Computed values

r²SCAN run on CaTiGeO5 (Cc) finished: calculated VBM–CBM gap = 3.36 eV
HSE run on monoclinic sodium thiosulfate (Cm) finished: calculated VBM–CBM gap = 5.66 eV
HSE run on Li4MoTc2O12 (Pnma) finished: calculated VBM–CBM gap = 3.54 eV
r2SCAN0 run on trigonal ThRb2Cl6 (P-3m1) finished: calculated VBM–CBM gap = 7.41 eV
HSE run on rhombohedral silicon disulfide (R3) finished: calculated VBM–CBM gap = 4.38 eV
r²SCAN run on rhombohedral Nb3Ba4CsO12 (R-3m) finished: calculated VBM–CBM gap = 5.11 eV
r²SCAN run on HfSnGeO6 (P312) finished: calculated VBM–CBM gap = 4.29 eV
DFT-LDA run on full-Heusler MnRh2Si finished: calculated VBM–CBM gap = 0.00 eV